{"compound": "Li3ScCd4", "space_group": "P4/mmm, #123", "method": "r2SCAN", "3d-projected local density of states at the Fermi level per eV per scandium atom": 1.49, "4d-projected local density of states at the Fermi level per eV per cadmium atom": 0.008}
{"compound": "Ag2InGaTe4", "space_group": "I-4, #82", "method": "r²SCAN and r²SCAN+rVV10", "total (electronic + ionic) dielectric constant": 12.1}
{"compound": "YPd9In2", "space_group": "P4/mmm, #123", "system": "neutral V(In) defect, 24-atom cell, from the pure elements", "method": "HSE06", "remark": "doubtful: it includes the strain energy of another functional's geometry", "defect formation energy [eV]": 3.97}
{"compound": "stannite Cu2MnSnS4", "method": "GW (G0W0@r²SCAN)", "renormalisation factor Z at the valence-band maximum": 0.69, "QP renormalization factor Z_CBM": 0.76}
{"compound": "CsFe3(SeO3)2F6", "space_group": "P-3m1, #164", "system": "(0001) slab, a half layer of Cs termination above 3 O, from the bulk band edges", "method": "r²SCAN+U", "CBM depth below vacuum [eV]": 3.16}
{"compound": "Li2Fe5(PO4)4", "space_group": "P-1, #2", "method": "r²SCAN+U", "formation energy relative to the convex hull [meV atom⁻¹]": 38, "mass per unit volume [g/cm^3]": 3.55}
{"compound": "orthorhombic CrVO4", "method": "HSE06", "computed lowest direct bandgap [eV]": 3.98}
{"compound": "tetragonal TiGa3 (101)/tetragonal tellurium dioxide (100)", "method": "r²SCAN+rVV10", "remark": "this method failed a lab check: work of separation", "ideal work of separation (W_sep) [J/m2]": 2.53}